First-principles data

According to PET-OMAD-S (machine-learned potential), Y4Si3Ge5 (C2) has a cell volume (24 atoms) of 485.3 Å³ and a volume per atom of 20.22 Å³. According to DFT (r2SCAN), Ba4LaO(BO3)3 (Cm) has a unit-cell volume of 598.7 Å³, a number of atoms in the cell of 36 and a volume per atom of 16.63 Å³. At the DFT (r2SCAN) level, Lu4Nb2O11 (R32) shows a volume of the unit cell (hexagonal axes) of 723.7 Å³, a number of formula units Z of 3 and a volume per atom of 14.19 Å³. At the DFT-PBEsol level, Hf4Ag3AuCu16 (P-43m) shows a unit cell volume of 323.0 Å³ and a number of atoms in the cell of 24. At the DFT (r2SCAN) level, WHf3S4Se4 (R3m) shows a cell volume V (hexagonal axes, 36 atoms) of 830.3 Å³. At the vdW-DF-cx level, Rb2MgCdF6 (Fm-3m) shows a volume of the unit cell (40 atoms) of 621.8 Å³. At the DFT (r2SCAN) level, LuInSe2 (Cm) shows a unit cell volume of 220.8 Å³, a number of atoms in the cell of 8 and a volume per atom of 27.59 Å³. At the r²SCAN+D4 level, ZrCl4 (Imma) shows a cell volume (20 atoms) of 550.6 Å³. According to rev-vdW-DF2, TiHO (Pmmn) has a unit cell volume of 63.66 Å³, a number of formula units Z of 2 and a volume per atom of 10.61 Å³. According to DFT (r2SCAN), Mg3Fe3O4(BO3)2 (P2/m) has a volume of the unit cell of 172.8 Å³, a number of atoms in the cell of 18 and a volume per atom of 9.600 Å³. At the DFT-PBEsol level, SrHfNb2O8 (Cm) shows a volume of the unit cell of 319.0 Å³ and a number of atoms in the cell of 24. At the DFT (r2SCAN) level, Ba2NiCu (R3m) shows a unit cell volume (hexagonal axes, 12 atoms) of 412.0 Å³. At the DFT-PBEsol level, Co5SnAs2 (Immm) shows a volume of the unit cell (16 atoms) of 204.6 Å³. At the DFT-PBE level, hcp Hf shows a unit cell volume of 44.90 Å³ and a number of atoms in the cell of 2. According to DFT (r2SCAN), V2MoCo9 (P-3m1) has a conventional cell volume (Z = 1) of 129.0 Å³. At the DFT (r2SCAN) level, HfPtB (Pmmm) shows a unit cell volume (Z = 4) of 162.4 Å³.